First-principles data

Mg₇Cd₃Se₂S₈ (112̄0) [P3m1] by r2SCAN → surface ionization potential (IP) 5.9 eV
CdZnSeS (101̄2) [P3m1], a half-occupied layer of Cd termination above Se, from the bulk band edges by r2SCAN → surface ionization potential (IP) 5.9 eV
K₂Na₇Sb₃ (101̄1) [P3̄m1] by r2SCAN → surface ionization potential (IP) 2.3 eV
calcite-type GaBO₃ (101̄1), a half-occupied layer of Ga termination above O, from the bulk band edges by HSE06 → surface ionization potential (IP) 9.7 eV